Calculated properties

## Mg2CuGa8 [P4/mmm]
r²SCAN results
unsigned quadrupole coupling constant (QCC) of Cu: 2.94 MHz
highest NQR transition frequency for Cu: 1.47 MHz

## NaScSnBr6 [P-31c]
r2SCAN+rVV10 results
unsigned quadrupole coupling constant (QCC) of Sc: 0.367 MHz
highest NQR transition frequency for Sc: 0.079 MHz
Vzz at the Sn nucleus: 0.33 ×10²¹ V/m²
tin electric field gradient (EFG) asymmetry parameter: 0.00
Vzz at the Br nucleus: 18.4 ×10²¹ V/m²
bromine electric field gradient (EFG) asymmetry parameter: 0.62

## Rh3NiSc2 [R-3m]
r²SCAN results
unsigned quadrupole coupling constant (QCC) of Ni: 3.60 MHz
highest NQR transition frequency for Ni: 1.80 MHz
Vzz at the Rh nucleus: -6.46 ×10²¹ V/m²
rhodium electric field gradient (EFG) asymmetry parameter: 0.61

## AlVHf [Imma]
r²SCAN results
unsigned quadrupole coupling constant (QCC) of V: 1.86 MHz
highest NQR transition frequency for V: 0.397 MHz
Vzz at the Al nucleus: 2.78 ×10²¹ V/m²
aluminum electric field gradient (EFG) asymmetry parameter: 0.61
unsigned quadrupole coupling constant (QCC) of Al: 9.86 MHz
highest NQR transition frequency for Al: 2.78 MHz